DFT results

Na₃KCs₂I₆ [Cm]; PBEsol; cell volume: 988.7 Å³; number of formula units Z: 2
MgCdPbHgSe4 [I-4]; PET-OMat-S (machine-learned potential); unit cell volume (16 atoms): 509.2 Å³
BiIn₃Cu₄ [Pmm2]; PBEsol; unit-cell volume (8 atoms): 150.2 Å³
Cu2HgPbS2Te2 [Fmm2]; HISS; conventional cell volume (Z = 4): 835.3 Å³
GaZnCuS₃ [I4̄2d]; HSE06; unit cell volume: 925.0 Å³; number of atoms in the cell: 48; volume per atom: 19.27 Å³
AgInSeS [I212121]; SOGGA; conventional cell volume (16 atoms): 402.2 Å³
glaserite-type K₁.₅Na₀.₅SeO₄ [P3̄m1]; r2SCAN; conventional cell volume: 220.9 Å³; number of atoms in the cell: 14
HgNi [Pm3̄m]; rev-vdW-DF2; cell volume V (2 atoms): 30.42 Å³
CuAgIrRu [P3m1]; r2SCAN; cell volume V: 56.92 Å³; number of formula units Z: 1
ZrLi₂K₂Se₄ [C222]; PBEsol; unit cell volume: 498.8 Å³; number of atoms in the cell: 18
Al₂Cu₅Ag [R3̄m]; PET-OMat-S (machine-learned potential); unit cell volume (hexagonal axes, Z = 3): 317.3 Å³
I-copper(I) tetrathiomolybdate; r²SCAN+rVV10; cell volume (Z = 2): 290.5 Å³
ZnCuCeP₂ [P3m1]; PET-OMat-S (machine-learned potential); unit cell volume (Z = 1): 93.01 Å³
AlIr [P4/mmm]; LDA; volume of the unit cell (2 atoms): 26.19 Å³; volume per atom: 13.09 Å³
orthorhombic perovskite NiDyO₃; r²SCAN+U; volume of the unit cell: 211.2 Å³; number of formula units Z: 4
NpAgCsCl₆ [Imma]; r²SCAN+U; unit cell volume (36 atoms): 1293 Å³
PtPdLu₂Si₂ [Pc]; r2SCAN; cell volume V: 230.8 Å³; number of atoms in the cell: 12
V4Pt [R-3m]; r2SCAN; conventional cell volume (hexagonal axes, Z = 3): 202.0 Å³
NbGaCoS₅ [P2₁/m]; r²SCAN+rVV10; cell volume V (Z = 4): 608.6 Å³; volume per atom: 19.02 Å³
PdNi [C2/m]; r2SCAN; volume of the unit cell: 103.3 Å³; number of atoms in the cell: 8; volume per atom: 12.91 Å³
Sn₂Tl₂S₅ [C2/c]; r²SCAN+rVV10; cell volume V (36 atoms): 934.6 Å³
ordered GaP₀.₇₅As₀.₂₅ [R3m]; PBE; volume of the unit cell (hexagonal axes): 528.6 Å³; number of atoms in the cell: 24; volume per atom: 22.02 Å³
Bi2OSI2 [P-4m2]; MACE-MPA-0+D3(BJ) (machine-learned potential); volume of the unit cell: 162.8 Å³; number of formula units Z: 1; volume per atom: 27.14 Å³
YZnNS [R-3m]; HSE06+D3(BJ); unit cell volume (hexagonal axes, 24 atoms): 401.2 Å³
SnSiO₄ [Cmmm]; PBE+D3; unit cell volume: 123.1 Å³; number of formula units Z: 2
ZnRhMg₂Ba [P4/mmm]; r2SCAN; cell volume: 126.8 Å³; number of atoms in the cell: 5
Nb3Al2C [P4132]; r2SCAN; unit-cell volume: 357.1 Å³; number of atoms in the cell: 24
Ru₂C [Pnnm]; PET-MAD-S 1.6 (machine-learned potential); unit cell volume (6 atoms): 67.59 Å³
tetragonal scheelite BVO; BLYP; unit-cell volume: 325.4 Å³; number of atoms in the cell: 24; volume per atom: 13.56 Å³
WHfN₂ [P6̄m2]; rev-vdW-DF2; cell volume V: 49.96 Å³; number of formula units Z: 1
CdMg₂Se₃ [Cc]; PBEsol; cell volume V: 642.5 Å³; number of formula units Z: 4; volume per atom: 26.77 Å³
AlAgMgSb₂ [P4̄m2]; r2SCAN; unit cell volume: 130.4 Å³; number of formula units Z: 1